First-principles data

We ran r²SCAN on NaSb3F10 (P63, hexagonal) (remark: signs depend on the cell's orientation) and found that its ions' part of the Pockels coefficient (r33) is -3.41 pm/V, its ions' part of the Pockels coefficient (r51) is -2.26 pm/V, its ions' part of the Pockels coefficient (r41) is 1.14 pm/V and its ions' part of the Pockels coefficient (r13) is 0.15 pm/V.

We ran r2SCAN and r2SCAN+rVV10 on MgHgCd2S4 (I-42m, tetragonal) (remark: signs depend on the cell's orientation) and found that its ions' part of the Pockels coefficient (r63) is -3.16 pm/V and its ions' part of the Pockels coefficient (r41) is -1.85 pm/V.

We ran r2SCAN and r2SCAN+rVV10 on hexagonal cadmium(II) sulfide (remark: signs depend on the cell's orientation) and found that its ions' part of the Pockels coefficient (r33) is -1.32 pm/V, its ions' part of the Pockels coefficient (r13) is 0.69 pm/V and its ions' part of the Pockels coefficient (r51) is 0.60 pm/V.

We ran r²SCAN on Mg2SnO4 (P4122) (remark: signs depend on the cell's orientation) and found that its ions' part of the Pockels coefficient (r41) is 0.04 pm/V.

We ran r²SCAN on Sr6Sc2Al4O15 (C2, monoclinic) (remark: signs depend on the cell's orientation) and found that its ions' part of the Pockels coefficient (r22) is 1.67 pm/V, its ions' part of the Pockels coefficient (r12) is 0.50 pm/V, its ions' part of the Pockels coefficient (r41) is 0.44 pm/V, its ions' part of the Pockels coefficient (r61) is -0.52 pm/V, its ions' part of the Pockels coefficient (r52) is 0.21 pm/V and its ions' part of the Pockels coefficient (r63) is -0.22 pm/V.

We ran r²SCAN on ZnGa2SiAs4 (I-42m, tetragonal) (remark: signs depend on the cell's orientation) and found that its ions' part of the Pockels coefficient (r63) is -0.64 pm/V and its ions' part of the Pockels coefficient (r41) is -0.64 pm/V.

When strontium zinc oxysulfide (Cmc21, orthorhombic) is calculated with r²SCAN (remark: signs depend on the cell's orientation), the ions' part of the Pockels coefficient (r33) is -0.86 pm/V, the ions' part of the Pockels coefficient (r23) is -0.97 pm/V, the ions' part of the Pockels coefficient (r51) is 0.50 pm/V, the ions' part of the Pockels coefficient (r13) is 0.22 pm/V and the ions' part of the Pockels coefficient (r42) is -0.33 pm/V.

We ran r²SCAN on irarsite (IrAsS) (P213, cubic) (remark: signs depend on the cell's orientation) and found that its ions' part of the Pockels coefficient (r41) is 0.04 pm/V.

We ran r²SCAN on Sr3Al3NbSi2O14 (P321, trigonal) (remark: signs depend on the cell's orientation) and found that its ions' part of the Pockels coefficient (r11) is 0.30 pm/V and its ions' part of the Pockels coefficient (r41) is -0.15 pm/V.

When SrMgH4 (Cmc21, orthorhombic) is calculated with r²SCAN (remark: signs depend on the cell's orientation), the ions' part of the Pockels coefficient (r33) is -1.45 pm/V, the ions' part of the Pockels coefficient (r42) is -1.36 pm/V, the ions' part of the Pockels coefficient (r13) is -0.26 pm/V, the ions' part of the Pockels coefficient (r23) is 0.20 pm/V and the ions' part of the Pockels coefficient (r51) is 0.06 pm/V.